lanthanum platinum silicide (La₂Pt₂Si) (space group Immm) by r2SCAN => ε_1 at 633 nm 0.56, imaginary part of the dielectric function at 633 nm 21
ordered K₁.₅Rb₀.₅CuSb (space group Pm) by r2SCAN => average volume per atom 33 Å³/atom
ordered BiSeI₀.₅Br₀.₅ (space group Pm) by MACE-MPA-0+D3(BJ) (machine-learned potential) => G_H 10.01 GPa, E_VRH 26.32 GPa, Poisson's ratio from the Hill-averaged bulk and shear moduli 0.315
strontium lanthanum silver selenide (SrLaAgSe₃) (space group Pnma) by r2SCAN+rVV10 shifted to the HSE06 gap => long-wavelength refractive index 2.53, high-frequency dielectric constant ε_∞ 6.40, index of refraction n for 589 nm light 2.77, zero-frequency electronic birefringence Δn(0) 0.027, optical anisotropy Δn (589 nm) 0.068, photon energy hν at the 1 per micron onset of direct absorption 2.30 eV
KBeInF6 (space group P21/m) by r2SCAN => energy above the convex hull 0.0 meV atom⁻¹, cohesive energy per atom 4.51 eV per atom, mass density 4.19 g/cm³
TaFe₄Pd intermetallic (space group F4̄3m) by HSE06 => lowest optical phonon frequency at Γ (imaginary shown as negative) 96.69 cm⁻¹
hafnium nitride (Hf₄N₃) (space group C2/m) by r2SCAN => theoretical band gap in the presence of spin-orbit coupling 0.00 eV
copper nickel fluoride (Cu₃NiF₆) (space group C2/m) by r2SCAN+U => mean net atomic charge of Cu from Bader analysis 0.97 e, mean net atomic charge of Ni from Bader analysis 1.50 e, mean net atomic charge of F from Bader analysis -0.73 e
strontium titanium niobium oxide (Sr₂TiNbO₆) (space group C2/m) by PBEsol+DMFT => highest long-lived on-site d-electron moment in the paramagnetic (PM) phase 0.151 μ_B, instantaneous d-shell moment (maximum over sites) 1.434 μ_B, quasiparticle mass enhancement 1.225
beta-ReCl4 (space group P2/c) by r2SCAN+rVV10 => CBM effective mass 20.00 mₑ
La₂NiPd intermetallic (space group P2₁/m) by r2SCAN => V_zz at the Ni nucleus 2.62 ×10²¹ V/m², η of the EFG at Ni 0.20, Ni quadrupolar coupling constant C_Q (absolute value) 10.3 MHz, highest nuclear quadrupole resonance frequency of nickel 5.16 MHz, V_zz at the Pd nucleus 6.22 ×10²¹ V/m², η of the EFG at Pd 0.83
Sr₃Pt₂Zn₃ intermetallic (space group Cmcm) by r2SCAN => λ_dip (reflectance) 590 nm, reflectance R(λ_dip) 48 %